Computed values

cubic In$_{2}$Ni$_{6}$C in Fm-3m, #225 was studied in DFT (r2SCAN), where its lightness (L*) equals 75, its a* (CIELAB colour) equals -2, its colour coordinate b* equals 11 and its colour coordinate C* (CIELAB) equals 11. monoclinic TiSSe in Cc, #9 was studied in PET-OMAD-S (machine-learned potential), where its volume equals 25.7 A^3/atom. Within DFT (r2SCAN), tetragonal Zn$_{4}$IrNi$_{5}$ in P4/mmm, #123 is found to have an interband part of Im ε(ω) at a photon energy of 3 eV of 9.4 and an interband part of Im ε(ω) at a photon energy of 5 eV of 7.3. Within DFT (r2SCAN), TaGe9 in I-4 is found to have a max. atomic moment of 0.48 μ_B, a saturation magnetisation μ_0M_s of 0.05 T, a magnitude of the spin polarization at the Fermi level of 93 % and a lowest energy among non-FM spin configurations, referenced to FM of 5 meV per magnetic atom. hexagonal YRbSe$_{2}$ in P6$_{3}$/mmc, #194 was studied in r2SCAN+rVV10, where its m* of holes parallel to the (001) plane equals 0.60 m_e and its hole mass parallel to the c-axis equals 38 m_e. trigonal RhZnTeO$_{6}$ in P-31c, #163 was studied in DFT (r2SCAN), where its mass per unit volume equals 6.51 g/cm^3. Within DFT (r2SCAN), tetragonal Pt$_{2}$ThB$_{2}$C in I4/mmm, #139 is found to have a magnitude of the B quadrupole coupling constant of 1.69 MHz, a highest zero-field quadrupole resonance frequency of the B nuclei of 0.847 MHz and an asymmetry parameter η of the C EFG tensor of 0.00. Within DFT (r2SCAN), SrAg2GaGe in I4mm is found to have an elastic tensor component C$_{11}$ of 117 GPa, an elastic tensor component C$_{12}$ of 21.1 GPa, an elastic tensor component C$_{13}$ of 54.9 GPa, an elastic tensor component C$_{33}$ of 104 GPa, an elastic tensor component C$_{44}$ of 33.3 GPa and an elastic tensor component C$_{66}$ of 20.7 GPa. A chemically disordered alloy of (Y$_{0.1}$Sc$_{0.9}$)$_{2}$Si$_{2}$O$_{7}$ in C2/m, #12 was studied in DFT (r2SCAN) (remark: The cell didn't keep the structure that is given, since the atoms of one kind of site moved 0.09 Å together, so its values are those of a distorted form), where its average Y–O bond length equals 2.25 Å and its average Sc–O bond length equals 2.13 Å. Within DFT (r2SCAN), orthorhombic Zn$_{2}$Rh$_{3}$Cr in Cmmm, #65 is found to have a plasma frequency ω$_{p}$ of 3.52 eV, a root-mean-square Fermi velocity of 4.48 ×10⁵ m/s, a figure of merit ρ$_{0λ}$ of 18.7 ×10⁻¹⁶ Ω m², a minimum unscreened plasma frequency of 3.10 eV, a largest intraband plasma frequency of 3.89 eV and a ρ$_{0λ}$ along the best axis of 15.6 ×10⁻¹⁶ Ω m². The S vacancy (VS) in tetragonal ZnHgS$_{2}$ in P-4m2, #115 was studied in hybrid DFT (HSE06) (remark: further charges may be stable), where its (2+/0) thermodynamic transition level above the valence band edge equals 0.84 eV and its (2+/0) thermodynamic transition level below the conduction band edge equals 0.70 eV. monoclinic CsSbO$_{2}$ in C2/c, #15 was studied in DFT (r2SCAN), where its elastic tensor component C$_{46}$ equals -4.9 GPa.